Calculated properties

Task: estimate the r2SCAN meta-GGA result for Tl3SbS3 (space group No. 160).
Answer: unit-cell volume (hexagonal axes) 609.4 Å³ and number of atoms in the cell 21

Task: estimate the SevenNet-0+D3(BJ) (machine-learned potential) result for InAsO4 (space group P3121).
Answer: unit-cell volume (18 atoms) 270.1 Å³ and volume per atom 15.00 Å³

Q: What does r2SCAN meta-GGA give for Ti2ThO6 (space group No. 162)?
A: The unit-cell volume is 113.0 Å³ and the number of formula units Z is 1.

Task: estimate the r2SCAN meta-GGA result for Ni10TiTa (space group No. 12).
Answer: unit-cell volume (24 atoms) 270.9 Å³

Q: What does PET-OMat-S (machine-learned potential) give for Co6TiGe6 (space group No. 191)?
A: The unit-cell volume is 168.7 Å³ and the number of atoms in the cell is 13.

Task: estimate the r2SCAN meta-GGA result for NaVO5P (space group No. 9).
Answer: unit-cell volume (32 atoms) 351.7 Å³ and volume per atom 10.99 Å³

Q: What does HSE06 hybrid DFT give for Al2NP (space group No. 115)?
A: The unit-cell volume (Z = 2) is 117.1 Å³ and the volume per atom is 14.63 Å³.

Task: estimate the DFT (PBE) result for Be2HgCdS4 (space group No. 156).
Answer: unit-cell volume (8 atoms) 159.8 Å³

Task: estimate the r2SCAN+rVV10 result for Nb2HfO7 (space group No. 62).
Answer: unit-cell volume 490.0 Å³ and number of atoms in the cell 40

Q: What does SG4 give for In2CdGeAs4 (space group No. 121)?
A: The unit-cell volume (16 atoms) is 424.2 Å³ and the volume per atom is 26.51 Å³.

Q: What does MACE-MPA-0 (machine-learned potential) give for Al6Zn2Rh (space group No. 189)?
A: The unit-cell volume is 139.9 Å³ and the number of formula units Z is 1.

Task: estimate the DFT (PBEsol) result for Co2Y2LaB2O3 (space group No. 139).
Answer: unit-cell volume 245.2 Å³ and number of formula units Z 2

Q: What does DFT (PBE) give for Ga2Hg5Te8 (space group No. 115)?
A: The unit-cell volume (Z = 1) is 538.2 Å³.

Q: What does r2SCAN+rVV10 give for WThSi2 (space group No. 62)?
A: The unit-cell volume (Z = 4) is 302.2 Å³ and the volume per atom is 18.89 Å³.

Task: estimate the PET-OMAD-S (machine-learned potential) result for AlB2-type MgB2 (space group P6/mmm).
Answer: unit-cell volume 28.44 Å³ and number of atoms in the cell 3

Q: What does vdW-DF-cx give for Sm(OH)Se·H2O (space group No. 8)?
A: The unit-cell volume (14 atoms) is 185.1 Å³.

Task: estimate the r2SCAN+rVV10 result for C4H4O4 (space group No. 7).
Answer: unit-cell volume 214.8 Å³ and number of atoms in the cell 24

Task: estimate the PBE+U result for EuB2Se4 (space group No. 148).
Answer: unit-cell volume (hexagonal axes, Z = 9) 1686 Å³ and volume per atom 26.76 Å³

Task: estimate the r2SCAN meta-GGA result for In3Cu2PdSc3 (space group No. 189).
Answer: unit-cell volume (9 atoms) 169.6 Å³

Task: estimate the r2SCAN meta-GGA result for La2LiSbO6 (space group No. 148).
Answer: unit-cell volume (hexagonal axes) 379.2 Å³ and number of atoms in the cell 30

Task: estimate the DFT (PBEsol) result for Cd6SSe5 (space group No. 156).
Answer: unit-cell volume 331.9 Å³ and number of formula units Z 1

Task: estimate the r2SCAN meta-GGA result for AgBiO2 (space group R-3m).
Answer: unit-cell volume (hexagonal axes, Z = 3) 220.8 Å³

Task: estimate the r2SCAN meta-GGA result for Ca5Ge3 (space group I4/mcm).
Answer: unit-cell volume (Z = 4) 874.2 Å³ and volume per atom 27.32 Å³

Q: What does PET-MAD-S 1.6 (machine-learned potential) give for Pt6NbTi (space group No. 123)?
A: The unit-cell volume (Z = 1) is 123.1 Å³.

Task: estimate the r2SCAN+D4 result for BiCdO2I (space group Amm2).
Answer: unit-cell volume 216.3 Å³ and number of formula units Z 2

Task: estimate the r2SCAN meta-GGA result for VGeSi (space group No. 129).
Answer: unit-cell volume 81.16 Å³ and number of formula units Z 2

Q: What does CHGNet 0.3.0 (machine-learned potential) give for MgCu2TiTe4 (space group Pmm2)?
A: The unit-cell volume is 234.1 Å³, the number of atoms in the cell is 8 and the volume per atom is 29.27 Å³.

Q: What does DFT (PBEsol) give for Al6GaSbAs6 (space group No. 8)?
A: The unit-cell volume is 664.6 Å³ and the number of atoms in the cell is 28.

Task: estimate the r2SCAN meta-GGA result for SnTiPb2O6 (space group No. 123).
Answer: unit-cell volume 128.8 Å³, number of atoms in the cell 10 and volume per atom 12.88 Å³

Task: estimate the DFT-LDA result for NbN (space group P63mc).
Answer: unit-cell volume 50.89 Å³, number of atoms in the cell 4 and volume per atom 12.72 Å³

Q: What does DFT-LDA give for Co2Zn2Si (space group P-3m1)?
A: The unit-cell volume (Z = 1) is 61.33 Å³.

Task: estimate the GFN1-xTB (tight binding) result for W3S8O (space group No. 65).
Answer: unit-cell volume 639.6 Å³ and number of atoms in the cell 24